With PBE+U, we obtain for RbMnSO4 [P21/c] a magnetic moment of 0.00 μB per formula unit.
Calculations on YCo2Ag [P4/mmm] with SCAN+rVV10 (remark: doubtful: it relaxed to a cell whose proportions differ from the given one's by over 8%; another spin order may be lower) yield a magnetic moment of 2.62 μB per formula unit.
Calculations on CaNiP2O7 [P-1] with r²SCAN+U yield a magnetic moment of 0.00 μB per formula unit.
With r2SCAN meta-GGA, we obtain for LuSF [P213] a magnetic moment of 0.00 μB per formula unit.
Calculations on TiVO4 [C2221] with HSEsol yield a magnetic moment of 1.00 μB per formula unit.
With r2SCAN meta-GGA, we obtain for elpasolite K2NaAlF6 a magnetic moment of 0.00 μB per formula unit.
Calculations on Te3SeO12 [R-3] with r²SCAN+rVV10 yield a magnetic moment of 0.00 μB per formula unit.
With rVV10, we obtain for VBr2 [P-3m1] (remark: other calculations of this phase find no net moment) a magnetic moment of 3.0 μB per formula unit.
Calculations on Cu4SnP10 [R3m] with r2SCAN meta-GGA yield a magnetic moment of 0.00 μB per formula unit.
Calculations on CoB2GeO6 [R-3] with r2SCAN meta-GGA yield a magnetic moment of 3.0 μB per formula unit.
Calculations on NbFe2 [Fd-3m] with r2SCAN meta-GGA yield a magnetic moment of 4.44 μB per formula unit.
With r2SCAN meta-GGA, we obtain for Ag2ZnIn2S5 [C2221] a magnetic moment of 0.00 μB per formula unit.
Calculations on Hf3VO8 [C2/m] with WC (remark: another spin order may be lower) yield a magnetic moment of 1.00 μB per formula unit.
With r²SCAN+U, we obtain for KYMnWO6 [P21] a magnetic moment of 0.00 μB per formula unit.
With revPBE, we obtain for WCrSiN [Pmm2] (remark: another spin order may be lower) a magnetic moment of 1.13 μB per formula unit.
Calculations on NaBiSe2 [R-3m] with r²SCAN+rVV10 yield a magnetic moment of 0.00 μB per formula unit.